Zr₂Pt₂GaSb in I4̄2d, #122, point defect V(Ga)
functional: DD-RSH-CAM
(+/0) donor level above the valence band: 0.36 eV
(+/0) donor level below the conduction band: 0.85 eV
(0/−) acceptor level above the valence band: 0.71 eV
(0/−) acceptor level below the conduction band: 0.51 eV
(−/2−) double acceptor level above the valence band: 0.82 eV
(−/2−) double acceptor level below the conduction band: 0.40 eV

Ag2GeTe2S in Cmc21, Ni on Ge's site
functional: r2SCAN+rVV10 with HSE06 band edges
remark: further charges may be stable
(0/−) acceptor level above the valence band: 0.07 eV
(0/−) acceptor level below the conduction band: 0.62 eV
(−/2−) double acceptor level above the valence band: 0.49 eV
(−/2−) double acceptor level below the conduction band: 0.20 eV

lisiguangite (BiCuPtS₃), point defect V(Cu)
functional: DD-RSH-CAM
(0/−) acceptor level above the valence band: 0.01 eV
(0/−) acceptor level below the conduction band: 1.33 eV

HfZrO₄ in Pc, #7, Al(Hf)–Mg(Hf) pair, ordered arrangement of the alloy atoms
functional: hybrid DFT (HSE06)
remark: the host may rearrange around Al_Hf–Mg_Hf(+1); a lower state of Al_Hf–Mg_Hf(+1) may be missing; the host may rearrange around Al_Hf–Mg_Hf(0)
(+/0) donor level above the valence band: 0.77 eV
(+/0) donor level below the conduction band: 4.81 eV

SrCa₅S₆ in C2/m, #12, point defect Hᵢ
functional: DD-RSH-CAM
(+/−) transition level above the valence band: 2.73 eV
(+/−) transition level below the conduction band: 1.50 eV

cubic BAs in F4̄3m, #216, point defect Ge(As)
functional: r2SCAN with HSE06 band edges
(0/−) acceptor level above the valence band: 0.07 eV
(0/−) acceptor level below the conduction band: 1.76 eV

AcSF in P4/nmm, #129, point defect Mg(Ac)
functional: r2SCAN with HSE06 band edges
remark: further charges may be stable
(0/−) acceptor level above the valence band: 0.76 eV
(0/−) acceptor level below the conduction band: 2.16 eV

Zn₂Si₂SbAs₃ in C2, #5, point defect Si(Zn)
functional: hybrid DFT (HSE06)
remark: further charges may be stable
(2+/+) double donor level above the valence band: 0.85 eV
(2+/+) double donor level below the conduction band: 0.53 eV
(+/0) donor level above the valence band: 1.01 eV
(+/0) donor level below the conduction band: 0.37 eV

YSc₂In₃Se₆ in C2/m, #12, point defect Mg(Y)
functional: hybrid DFT (HSE06)
(0/−) acceptor level above the valence band: 0.00 eV
(0/−) acceptor level below the conduction band: 0.73 eV

M'-YTaO4 in P2/c, N on O's site, site 4g at 0.27 0.44 0.99
functional: hybrid DFT (HSE06)
remark: further charges may be stable
(3+/+) transition level above the valence band: 1.76 eV
(3+/+) transition level below the conduction band: 3.91 eV
(+/−) transition level above the valence band: 1.90 eV
(+/−) transition level below the conduction band: 3.78 eV

Sr5Mo2N7 in P-1, N vacancy, site 2i at 0.47 0.35 0.42
functional: r2SCAN with HSE06 band edges
remark: further charges may be stable
(+/0) donor level above the valence band: 1.50 eV
(+/0) donor level below the conduction band: 0.59 eV

CaAs₂O₆ in P3̄1m, #162, point defect Cl(O)
functional: DD-RSH-CAM
remark: further charges may be stable
(+/−) transition level above the valence band: 6.08 eV
(+/−) transition level below the conduction band: 1.59 eV

HfSiO₄ glass, point defect N(O), averaged over sites
functional: DFT (r2SCAN)
remark: the same calculation in HSE06 failed its lab check; a learned potential made the glass
(+/0) donor level above the valence band: 0.77 eV
(0/−) acceptor level above the valence band: 1.52 eV
(+/−) transition level above the valence band: 1.14 eV

CaSi(BO3)2 in R-3, B vacancy
functional: hybrid DFT (HSE06)
(3+/2+) triple donor level above the valence band: 0.19 eV
(3+/2+) triple donor level below the conduction band: 7.66 eV
(2+/+) double donor level above the valence band: 1.22 eV
(2+/+) double donor level below the conduction band: 6.63 eV
(+/−) transition level above the valence band: 3.23 eV
(+/−) transition level below the conduction band: 4.63 eV

CaZn₃O₄ in Cm, #8, point defect Hᵢ
functional: hybrid DFT (HSE06)
(+/0) donor level above the valence band: 2.98 eV
(+/0) donor level below the conduction band: 0.04 eV

AgAuF₄ in I4/mcm, #140, point defect S(F)
functional: hybrid DFT (HSE06)
(+/0) donor level above the valence band: 0.44 eV
(+/0) donor level below the conduction band: 2.22 eV
(0/−) acceptor level above the valence band: 2.07 eV
(0/−) acceptor level below the conduction band: 0.60 eV

TeSe₅ in C2, #5, point defect V(Te)
functional: hybrid DFT (HSE06)
remark: From another starting structure this defect rearranged the whole cell, so a lower form exists, its energies are upper limits, and its levels may be wrong
(2+/+) double donor level above the valence band: 0.11 eV
(2+/+) double donor level below the conduction band: 1.27 eV
(+/0) donor level above the valence band: 0.40 eV
(+/0) donor level below the conduction band: 0.98 eV
(0/−) acceptor level above the valence band: 0.44 eV
(0/−) acceptor level below the conduction band: 0.94 eV

Be₂Ge₂As₃P in C2, #5, point defect Al(Be)
functional: hybrid DFT (HSE06)
(+/0) donor level above the valence band: 1.29 eV
(+/0) donor level below the conduction band: 0.04 eV

La2MgNiO6 in R-3, O vacancy
functional: hybrid DFT (HSE06)
remark: further charges may be stable
(2+/+) double donor level above the valence band: 0.55 eV
(2+/+) double donor level below the conduction band: 2.13 eV

zinc-blende ZnSe in F4̄3m, #216, point defect Hᵢ
functional: hybrid DFT (HSE06)
(+/−) transition level above the valence band: 1.71 eV
(+/−) transition level below the conduction band: 0.70 eV

Ca₂NF in Fd3̄m, #227, point defect Mn(Ca)
functional: DD-RSH-CAM
(2+/0) transition level above the valence band: 1.03 eV
(2+/0) transition level below the conduction band: 2.83 eV
(0/−) acceptor level above the valence band: 2.17 eV
(0/−) acceptor level below the conduction band: 1.68 eV
(−/2−) double acceptor level above the valence band: 2.56 eV
(−/2−) double acceptor level below the conduction band: 1.30 eV

CsTbZnSe₃ in Cmcm, #63, point defect Zn(Tb)
functional: r2SCAN+rVV10 with HSE06 band edges
remark: 4f levels left out
(0/−) acceptor level above the valence band: 0.88 eV
(0/−) acceptor level below the conduction band: 2.10 eV

monoclinic ZrO2 in P21/c, Nb on Zr's site next to interstitial H
functional: DFT (r2SCAN)
(2+/+) double donor level above the valence band: 3.03 eV
(+/0) donor level above the valence band: 2.69 eV
(0/−) acceptor level above the valence band: 3.58 eV
(−/2−) double acceptor level above the valence band: 4.07 eV

Li₄GeO₄ in Cmcm, #63, point defect V(Li), on the 8g position, fractional coordinates 0.15, 0.27, 0.25
functional: r2SCAN with HSE06 band edges
remark: further charges may be stable
(0/−) acceptor level above the valence band: 1.52 eV
(0/−) acceptor level below the conduction band: 4.67 eV

RbLaW₂O₈ in C2/m, #12, point defect V(O), Wyckoff position 4i (0.49, 0, 0.65)
functional: r2SCAN with HSE06 band edges
(2+/+) double donor level above the valence band: 3.03 eV
(2+/+) double donor level below the conduction band: 2.17 eV
(+/0) donor level above the valence band: 3.33 eV
(+/0) donor level below the conduction band: 1.86 eV
(0/−) acceptor level above the valence band: 4.54 eV
(0/−) acceptor level below the conduction band: 0.66 eV

Lu2WO6 in P212121, interstitial Lu
functional: r2SCAN with HSE06 band edges
remark: further charges may be stable
(3+/2+) triple donor level above the valence band: 3.69 eV
(2+/+) double donor level above the valence band: 4.03 eV

β-Ga2O3 in C2/m, Zr on Ga's site next to interstitial O
functional: hybrid DFT (HSE06)
(2+/+) double donor level above the valence band: 0.86 eV
(2+/+) double donor level below the conduction band: 3.32 eV
(+/−) transition level above the valence band: 2.43 eV
(+/−) transition level below the conduction band: 1.76 eV

Sr₂BiV₃O₁₁ in P1̄, #2, point defect La(Sr), Wyckoff position 2i (0.15, 0.25, 0.48)
functional: r2SCAN with HSE06 band edges
remark: further charges may be stable
(+/0) donor level above the valence band: 2.96 eV
(+/0) donor level below the conduction band: 1.09 eV

Rb₄Th₂(P₂Se₆)₃ in P1̄, #2, point defect V(Th), Wyckoff position 2i (0.19, 0.78, 0.28)
functional: hybrid DFT (HSE06)
(0/−) acceptor level above the valence band: 1.07 eV
(0/−) acceptor level below the conduction band: 1.27 eV
(−/2−) double acceptor level above the valence band: 1.08 eV
(−/2−) double acceptor level below the conduction band: 1.25 eV

Ga₂GeTe in I4̄2d, #122, point defect F(Te)
functional: r2SCAN+rVV10 with HSE06 band edges
(+/−) transition level above the valence band: 0.48 eV
(+/−) transition level below the conduction band: 0.65 eV

matlockite-type SrClF, point defect S(F)
functional: hybrid DFT (HSE06)
(3+/2+) triple donor level above the valence band: 0.84 eV
(3+/2+) triple donor level below the conduction band: 6.53 eV
(2+/+) double donor level above the valence band: 1.20 eV
(2+/+) double donor level below the conduction band: 6.17 eV
(+/0) donor level above the valence band: 2.74 eV
(+/0) donor level below the conduction band: 4.63 eV

NbS3-I in P-1, P on S's site, site 2i at 0.04 0.13 0.84
functional: r2SCAN+rVV10 with HSE06 band edges
(+/0) donor level above the valence band: 0.54 eV
(+/0) donor level below the conduction band: 0.55 eV
(0/−) acceptor level above the valence band: 0.93 eV
(0/−) acceptor level below the conduction band: 0.16 eV